* (001) tetragonal LaNiPtGa2 surface (space group P4/nmm, No. 129), Ga termination above 2 Ni and, on the other side, La termination above Pt: DFT (r2SCAN) mean surface energy 1.33 J/m², mean tensile surface stress averaged over directions 1.6 N/m
* AgIr(SO4)2 (space group C2/m), Ir on Ag's site: hybrid DFT (HSE06) (remark: further charges may be stable) transition level above valence band (+1/0) 1.69 eV, transition level below conduction band (+1/0) 1.93 eV
* hexagonal MoGaAl4 (space group P6322, No. 182): DFT (r2SCAN) unscreened plasma energy of free electrons 3.73 eV, least unscreened plasma energy over polarisations 3.41 eV, lowest plasmon 17.52 eV, sunlight absorbed by an opaque piece 45 %, daylight through a 10 nm film 12 %, width of hyperbolic range 0.00 eV
* triclinic C16H22O2 (space group P-1, No. 2): r2SCAN+rVV10 elastic constant (C11) 16.6 GPa, elastic constant (C12) 9.8 GPa, elastic constant (C13) 4.4 GPa, elastic constant (C22) 23.5 GPa, elastic constant (C23) 7.4 GPa, elastic constant (C33) 23.0 GPa
* monoclinic Na2MnNpCl8 (space group P2/m, No. 10): hybrid DFT (HSE06) sizes of the largest moments within atomic spheres (Mn) 4.41 μB, sizes of the largest moments within atomic spheres (Np) 2.87 μB
* monoclinic NiFeCl5 (space group C2/c, No. 15): r2SCAN+U+rVV10 magnetisation 0.21 T
* rhombohedral Na2Mn2Cl3F3 (space group R32, No. 155): r2SCAN+U field gradient Vzz (F) -3.07 ×10²¹ V/m², field gradient's asymmetry (F) 0.61
* MgPd6Ag3 (space group P21/m): DFT (r2SCAN) resistivity times mean free path along worst axis 16.1 ×10⁻¹⁶ Ω m²
* amorphous Zr64Si36 oxide: r2SCAN+rVV10 (remark: a learned potential made the glass) density 4.367 g/cm³, Young's modulus 111.605 GPa, mean coordination of the cations 5.510, mean bond length 2.002 Å, formation energy -3.380 eV/atom
* hexagonal cadmium telluride, under +3% shear between [11-20] and [1-100]: bond-order (force field) lowest optical phonon at the zone centre (negative if imaginary) 45.94 cm⁻¹
* monoclinic Bi2(SeO3)2(SeO4) (space group C2/c, No. 15), O 1s core level: hybrid DFT (HSE06) binding energy from the valence band top 527.59 eV
* amorphous O62.5Al25Hf12.5, Al-site Ti: hybrid DFT (HSE06) (remark: this method failed its lab check; a learned potential made the glass) standard deviation over sites of the transition level above valence band (+1/0) 0.17 eV, standard deviation over sites of the transition level above valence band (0/-1) 0.38 eV
* cubic Ca3MgO (space group Pm-3m, No. 221): r2SCAN+rVV10 density 2.21 g/cm³, energy above competing phases 85 meV/atom, cohesive energy 3.53 eV/atom, states at Fermi level 0.52 per eV per atom
* tetragonal Ce2AsCl2I (space group P4mm, No. 99), uniaxial strain ε = +2% along [001]: PET-OMat-S (machine-learned potential) energy relative to the unstrained cell 2.602 meV/atom, uniaxial stress, positive in tension 1.482 GPa
* Bi2O(SO4)2 (space group P-1), (001) surface, ending in O over O and O: DFT (r2SCAN) outer atoms move out from slab middle (O) -0.14 Å
* hexagonal Hf6AlP2 (space group P-62m, No. 189): DFT (r2SCAN) permittivity at 633 nm (ε1) -3.0, permittivity at 633 nm (ε2) 29
* Mg2Ni5P3 (space group Cmc21): DFT (r2SCAN) resistivity times mean free path along worst axis 44.1 ×10⁻¹⁶ Ω m²
* tetragonal BaSrAg2Se2F2 (space group P4mm, No. 99): DFT (r2SCAN) mean on site force constant (Ag) 37 N/m, mean on site force constant (Ba) 98 N/m, mean on site force constant (Sr) 82 N/m, mean on site force constant (Se) 78 N/m, mean on site force constant (F) 64 N/m
* Cu2ZnGeSe2S2 (space group Pmn21): HSE06 + spin-orbit coupling undoped carriers of each sign (900 K) 4e+15 per cm³
* P4/nmm LaCuOS(001) on P-3m1 SrZn2P2(10-11): r2SCAN+rVV10 work of separation 1.55 J/m², shortest distance across 2.27 Å, interface dipole 0.417 eV
* orthorhombic zinc titanium nitride (space group Pmc21, No. 26): DFT (r2SCAN) volume 12 Å³ per atom
* α-zirconium diiodide, missing I atom, lattice site 2e (0.1, 0.25, 0.11), growth environment where the defect forms most readily: r2SCAN+rVV10 with HSE06 band edges formation energy with Fermi level at valence band top (charge 0) 1.56 eV
* tetragonal Ru5AlSi4 (space group P4/mmm, No. 123): DFT (r2SCAN) bulk modulus 266 GPa
* rhombohedral Rb6NpO6 (space group R-3, No. 148): DFT (r2SCAN) electron mass (in the ab plane) 1.5 m_e, electron mass (along c) 1.2 m_e
* orthorhombic Zr6FeCo5 (space group Cmmm, No. 65): DFT (r2SCAN) plasma frequency 4.24 eV, rms Fermi velocity 4.63 ×10⁵ m/s, resistivity times mean free path 13.7 ×10⁻¹⁶ Ω m², lowest plasma frequency 4.19 eV, highest plasma frequency 4.33 eV, resistivity times mean free path along best axis 13.2 ×10⁻¹⁶ Ω m²
* rhombohedral B6P(0001)/hexagonal WSe2(0001) interface: r2SCAN+rVV10 with HSE06 band edges valence offset (film less substrate) -1.26 eV, conduction offset (film less substrate) 0.531 eV
* monoclinic Sr3In2N4 (space group C2/c, No. 15): hybrid DFT (HSE06) calculated least direct gap 1.76 eV, calculated band gap with spin-orbit coupling 1.76 eV
* trigonal SrRuFeO6 (space group P-31c, No. 163), -4.5% (0001) biaxial strain, out-of-plane dimension fixed: DFT (PBEsol) (remark: doubtful) net moment 0.0 μB per atom
* monoclinic Ge2P2S6 (space group Pc, No. 7), missing P atom, Wyckoff position 2a at (0.83, 0.14, 0.23), chemical potentials most favourable to the defect: r2SCAN+rVV10 with HSE06 band edges (remark: further charges may be stable) formation energy with Fermi level in mid gap 1.65 eV
* L12 PdCu3 (space group Pm-3m, No. 221), uniaxial [111] strain of -3%, laterally clamped: vdW-DF2 density of states within about 0.2 eV of the Fermi level 0.355 states/eV per atom, mean Fermi velocity 7.181 10⁵ m/s, energy relative to the unstrained cell 7.578 meV/atom, uniaxial stress, positive in tension -5.828 GPa
* orthorhombic IrPTe (space group Pbca, No. 61), holes: r2SCAN + spin-orbit coupling (remark: The undoped crystal's own electrons and holes change the coefficient by 10 μV/K or more up to 10¹⁸ per cm³ at 900 K, and the second set's often at heavier doping and lower temperature too. Those values hang on the gap, and on giving electrons and holes the same relaxation time. r2SCAN usually makes a gap too narrow. HSE06 gives these bands a gap of 1.54 eV) Seebeck coefficient at 600 K (doping 1e+18 per cm³) 650 μV/K, Seebeck coefficient at 600 K (doping 1e+19 per cm³) 452 μV/K, Seebeck coefficient at 600 K (doping 1e+20 per cm³) 258 μV/K, Seebeck coefficient at 600 K (doping 1e+21 per cm³) 88 μV/K
* CsCl-type RbBr (space group Pm-3m): r2SCAN+rVV10 and r2SCAN electron Frohlich coupling 3.29, electron polaron binding 55 meV, electron polaron mass 0.65 m_e, hole Frohlich coupling 7.24, mean longitudinal polar phonon 16 meV